LaCrOS2 (space group Pnma); r2SCAN meta-GGA; electron effective mass along the b axis: 0.59 m_0; c-axis electron effective mass: 1.3 m_0; effective mass of electrons along the crystallographic a axis: 6.8 m_0
NiPtCuAl (space group Pmmm); AM05; cell volume per atom: 12.4 Å3/atom
Fm-3m Rh(111) on P42/mnm MgTa2O6(101); r2SCAN+rVV10; shortest nearest-neighbour distance across the interface: 2.05 Å; interface dipole: 0.759 eV
GaB₃PAs₃ (space group Cm, #8); DFT (PBEsol); minimum optical phonon frequency ω_min at the Γ point (imaginary modes negative): 67.86 cm⁻¹
TiRuAgAl(100) surface (space group I4̄m2, #119), film thickness 3.7 Å; HSE06 hybrid DFT (remark: doubtful); workfunction: 3.67 eV
ReP2O7 (space group P21); r2SCAN shifted to the HSE06 gap; direct absorption onset at α = 1 μm⁻¹: 3.54 eV; calculated onset energy in excess of the band gap Eg: 0.15 eV; direct absorption onset at α = 10 μm⁻¹: 3.79 eV; α at 589 nm (direct transitions only): 0.00 per μm; photovoltaic efficiency limit of a 0.5 μm film from direct optical transitions: 1.1 %
BaSr₂Sn₆ (space group P6/mmm, #191); r2SCAN meta-GGA; Vzz at the Ba nucleus: 2.10 ×10²¹ V/m²; EFG asymmetry (Ba): 0.00; magnitude of e²qQ/h at the Ba site: 12.0 MHz; position of the highest-frequency peak in the barium NQR spectrum: 6.01 MHz; Vzz at the Sr nucleus: -0.39 ×10²¹ V/m²; EFG asymmetry (Sr): 0.00
Y2Mo3O12 (space group P-421m), F on O's site, site 8f at 0.04 0.81 0.1, in the growth that favours it most; r2SCAN with HSE06 band edges; formation energy at the VBM for charge state +1: -2.10 eV; formation energy at the VBM for charge state 0: 2.09 eV; formation energy at the VBM for charge state -1: 7.86 eV
Ca₃Ti₅O₁₂ (space group C2/c, #15); r2SCAN+U; K/G: 2.06; speed of longitudinal sound waves: 7.42 km s⁻¹; shear sound velocity: 4.03 km s⁻¹; Debye velocity: 4.49 km s⁻¹; TD: 577 K; minimal lattice thermal conductivity (k_min): 1.6 W/m-K
GeAsSe (space group Pnna, #52), P_Se; r2SCAN+rVV10 with HSE06 band edges; ZPL position for electron capture by a center of charge 0: 1.20 eV; E_rel (e⁻ capture at q = 0): 0.18 eV; ⟨ħω⟩ (e⁻ capture, initial q = 0): 26 meV; Huang–Rhys factor S (lower bound, electron capture, q = 0): 7.1; classical ΔEb for nonradiative electron capture at charge 0: 1.41 eV
LaAsS (space group Pnma, #62); r2SCAN meta-GGA; elongation of the crystal's equilibrium form: 1.05; particle flatness (Wulff model): 1.292; fractional area of the dominant set of symmetry-equivalent faces on the Wulff polyhedron: 47 %; Wulff-shape surface energy Σγ_hkl A_hkl/ΣA_hkl: 0.67 J/m^2; energy of formation of a 5 nm nanocrystal: -1.766 eV/atom; degree of sphericity of the equilibrium crystal habit: 0.90
KCrOsO₆ (space group P312, #149); r2SCAN meta-GGA; modulus of rigidity: 25.9 GPa; elastic modulus (E): 67.3 GPa; Poisson's ratio: 0.30; density ρ: 4.74 g/cc; modulus of hydrostatic compression: 40.4 GPa; A^U: 3.2
Pd6CuAl2 (space group Fmmm); r2SCAN+rVV10; cell volume per atom: 13.9 Å3/atom
KBaVCl₆ (space group P3̄1c, #163); r2SCAN+U+rVV10; magnitude of e²qQ/h at the Ba site: 52.6 MHz; position of the highest-frequency peak in the barium NQR spectrum: 26.3 MHz; Vzz at the V nucleus: 7.37 ×10²¹ V/m²; EFG asymmetry (V): 0.00; magnitude of e²qQ/h at the V site: 9.27 MHz; position of the highest-frequency peak in the vanadium NQR spectrum: 1.99 MHz
TaMo₂S₂Se₄ (space group P3m1, #156); rVV10; density of electronic states g(E) within roughly 0.2 eV on either side of the Fermi level: 0.526 states/eV per atom; polycrystalline shear modulus in the Voigt-Reuss-Hill approximation: 27.75 GPa; Young's modulus E in the Hill approximation: 69.43 GPa; elastic stiffness coefficient c11: 139.1 GPa; elastic stiffness coefficient c12: 15.73 GPa; elastic stiffness coefficient c13: 25.00 GPa
Ga₃Al₂As₃Sb₂(010) surface (space group Cm, #8), film thickness 8.3 Å; DFT (PBEsol); calculated lowest direct band-gap energy E_dir: 0.981 eV